Calculated properties

Crystal; Space group; Method; Remark; Result
Pb2Bi2Te3Se2; P-3m1, #164; HSE06+D3; -; magnetic moment per formula unit 0.00 μB
Dy5Pd2Bi; I4/mcm, #140; GGA-PBE; 4f moments left out; total magnetic moment 0.00 μB per formula unit
NaBa3TaO6; R-3c, #167; r²SCAN; -; total spin moment per formula unit 0.00 μB
Hf4NS; P-6m2, #187; r²SCAN; -; magnetic moment 0.5 μB per formula unit
Ag2BaGeS4; I-42m, #121; HSE; -; total magnetic moment 0.00 μB per formula unit
TiNb4O5; P4/m; r2SCAN+U; -; net moment per formula unit 0.00 μB
Ir2Ni; P-3m1, #164; DFT-LDA; -; magnetic moment per formula unit 0.00 μB
CeAl4C4; I4/m, #87; r²SCAN; -; net magnetic moment 0.00 μB/formula unit
iron(II) oxide; Cmcm, #63; AM05; -; M_tot per f.u. 0.00 μ_B
CsSc4B4O2N; R3m, #160; r²SCAN; -; magnetic moment 0.00 μB/formula unit
Mo2Pd; P2_1/m, #11; r²SCAN; -; magnetic moment 0.00 μB/formula unit
Mg3MnO4; Pm-3m, #221; DFT-LDA; -; M_tot per f.u. 0.00 μ_B